DFT results

Compound  Symmetry  Theory  Result
InCdRhIr  F$\bar{4}$3m  LDA+SOC  cell volume V 251.9 Å³; number of atoms in the cell 16
orthorhombic IrSi  -  vdW-DF3-opt2  cell volume V (Z = 4) 114.2 Å³
In$_6$PAs$_3$Sb$_2$  P3m1  r²SCAN+D4  cell volume V 358.6 Å³; number of atoms in the cell 12
AgKO  F$\bar{4}$3m  GGA-PBE  cell volume V (12 atoms) 231.2 Å³
Pd2GaTe  Pmmn  r²SCAN  cell volume V 152.1 Å³; number of atoms in the cell 8
Zn$_3$MgO$_4$  Cm  B3LYP  cell volume V 194.9 Å³; number of formula units Z 2
anticotunnite Li$_2$S  -  GGA-PBEsol  cell volume V (12 atoms) 168.3 Å³
BaNiAl4O8  Imm2  PBE+U  cell volume V 350.6 Å³; number of atoms in the cell 28
ZrGe$_2$Si$_3$N$_8$  C2  PET-OMAD-S (machine-learned potential)  cell volume V 307.3 Å³; number of formula units Z 2
ZrMgN$_2$  P3m1  vdW-DF3-opt1  cell volume V 50.48 Å³; number of formula units Z 1
GaCrTe3  R-3  r²SCAN+rVV10  cell volume V (hexagonal axes, 30 atoms) 856.2 Å³
BaAl2O4  Ama2  MACE-MPA-0 (machine-learned potential)  cell volume V (Z = 4) 432.8 Å³
Ba$_3$As$_2$N  P$\bar{6}$2m  rMS-RPBEl  cell volume V 383.3 Å³; number of formula units Z 2
AlMgLuC$_2$  P$\bar{4}$m2  PET-OMAD-S (machine-learned potential)  cell volume V (Z = 1) 73.81 Å³
w-BN  P63mc  GFN1-xTB (tight binding)  cell volume V (Z = 2) 23.63 Å³
HgAsP  Pna2$_1$  r²SCAN  cell volume V (Z = 4) 301.7 Å³
Sc2AlSiSe4  P-3m1  HSE  cell volume V 413.8 Å³; number of atoms in the cell 16
NiK$_6$Br$_8$  Fm$\bar{3}$m  r²SCAN+U+rVV10  cell volume V 2123 Å³; number of formula units Z 4
Sn$_4$TeS$_5$  Cm  rVV10  cell volume V 519.5 Å³; number of formula units Z 2
rock-salt LaSb  Fm$\bar{3}$m  GGA-PBEsol  cell volume V (8 atoms) 274.1 Å³
NpF5  I4/m  r²SCAN+rVV10  cell volume V 179.0 Å³; number of formula units Z 2
ScGaH4F2  I4/mmm  GGA-PBEsol  cell volume V (Z = 2) 212.4 Å³
TaInSrBaO$_6$  R3  r²SCAN  cell volume V (hexagonal axes) 417.6 Å³; number of atoms in the cell 30; volume per atom 13.92 Å³
Si$_2$CO$_6$  C222  r²SCAN  cell volume V (18 atoms) 207.6 Å³